Calculated properties

Calculations on Cu1 Mg3 Ni2 Y6 (Cmmm) with DFT-PBEsol yield a conventional cell volume (Z = 2) of 552.6 Å³. Calculations on H9 N3 O4 S2 (P1) with r2SCAN+D4 yield a unit cell volume (18 atoms) of 164.3 Å³. With r2SCAN+rVV10, we obtain for Al5 Co1 Ta1 Ti1 (P4/mmm) (remark: not the ground state) a cell volume V of 122.3 Å³ and a number of atoms in the cell of 8. Calculations on Al4 C4 Hf1 (P-3m1) with DFT (r2SCAN) yield a cell volume of 105.1 Å³, a number of atoms in the cell of 9 and a volume per atom of 11.68 Å³. Calculations on MgNiAg4Si2S8 (Amm2) with PET-OMat-S (machine-learned potential) yield a cell volume (Z = 2) of 674.9 Å³ and a volume per atom of 21.09 Å³. With revPBE+D3, we obtain for YbIn3 (Pm-3m) a unit-cell volume of 95.00 Å³ and a number of formula units Z of 1. With HSEsol, we obtain for CsCl-type rubidium bromide a unit cell volume of 67.54 Å³ and a number of formula units Z of 1. With PBE+U, we obtain for LiVOF3 (P21) a volume of the unit cell of 149.6 Å³ and a number of atoms in the cell of 12. With DFT (r2SCAN), we obtain for Ni6 Se1 Sn1 Te1 (I4mm) a unit cell volume of 258.8 Å³ and a number of formula units Z of 2. Calculations on Cd2 Hg1 Se4 Zn1 (Cm) with Stillinger-Weber (force field) yield a unit cell volume of 423.7 Å³ and a number of formula units Z of 2. Calculations on HfFeSi2 (Pnma) with DFT (r2SCAN) yield a volume of the conventional unit cell of 222.2 Å³, a number of atoms in the cell of 16 and a volume per atom of 13.89 Å³. With DFT (r2SCAN), we obtain for ZnTaNbO6 (P-31c) a unit cell volume (18 atoms) of 207.9 Å³ and a volume per atom of 11.55 Å³. With DFT (r2SCAN), we obtain for Al1 F6 Rb3 (C2/m) a unit-cell volume (Z = 2) of 346.8 Å³. Calculations on Ba1 Ge4 Na2 (I-42m) with DFT (r2SCAN) yield a unit cell volume (14 atoms) of 392.7 Å³ and a volume per atom of 28.05 Å³. Calculations on (NH$_{4}$)$_{2}$B$_{4}$O$_{7}$·H$_{2}$O (C2) with DFT (r2SCAN) yield a unit-cell volume (Z = 4) of 900.5 Å³ and a volume per atom of 9.380 Å³. With r2SCAN+rVV10, we obtain for C1 Ir1 La1 (P4/mmm) a unit cell volume of 57.18 Å³, a number of formula units Z of 1 and a volume per atom of 19.06 Å³. With PBE+D3(BJ), we obtain for Pt1 Se4 Sn1 (C2/c) a cell volume (24 atoms) of 544.9 Å³. With PET-MAD-S 1.6+D3(BJ) (machine-learned potential), we obtain for C2 N4 Sn1 (Pn-3m) a conventional cell volume (Z = 2) of 387.5 Å³. Calculations on Ac5Pb3Ge (P63/mcm) with DFT (r2SCAN) yield a volume of the conventional unit cell (Z = 2) of 671.8 Å³ and a volume per atom of 37.32 Å³. Calculations on Bi3InS2Te4 (R3m) with rev-vdW-DF2 yield a cell volume V (hexagonal axes, 30 atoms) of 915.8 Å³. Calculations on Pb3 S2 Se2 Zn1 (P3m1) with MACE-MPA-0 (machine-learned potential) yield a unit cell volume (8 atoms) of 261.5 Å³. With DFT (r2SCAN), we obtain for fcc strontium a conventional cell volume of 227.1 Å³ and a number of atoms in the cell of 4. Calculations on In2S3 (R-3c) with DFT (LDA) yield a cell volume (hexagonal axes) of 644.0 Å³ and a number of formula units Z of 6. With DFT (r2SCAN), we obtain for sodium yttrium molybdate (P422) a unit cell volume (Z = 1) of 149.5 Å³. Calculations on Fe1 P1 Ru1 (Pnma) with DFT (r2SCAN) yield a volume of the conventional unit cell (12 atoms) of 141.6 Å³ and a volume per atom of 11.80 Å³. Calculations on Hf1 N6 Nb2 Zr3 (P3m1) with DFT (r2SCAN) yield a unit cell volume of 138.3 Å³, a number of formula units Z of 1 and a volume per atom of 11.53 Å³. With r2SCAN+rVV10, we obtain for Ag2 La1 Ni3 (Cmmm) a unit cell volume of 197.7 Å³ and a number of formula units Z of 2. Calculations on Ba1 K2 Se4 Th1 (P2/m) with r2SCAN+rVV10 yield a unit cell volume of 266.0 Å³ and a number of atoms in the cell of 8. Calculations on FeCo2Pt (P4/mmm) with r2SCAN+rVV10 yield a unit-cell volume of 49.31 Å³ and a number of atoms in the cell of 4. Calculations on Ta2RhPt (Cmmm) with DFT-PBEsol yield a conventional cell volume (Z = 2) of 125.4 Å³. Calculations on CaSbS2Br (C2/m) with PET-MAD-S 1.6+D3(BJ) (machine-learned potential) yield a volume of the conventional unit cell of 532.0 Å³ and a number of formula units Z of 4. Calculations on tongbaite (chrome carbide) with r2SCANh yield a volume of the unit cell (20 atoms) of 183.2 Å³.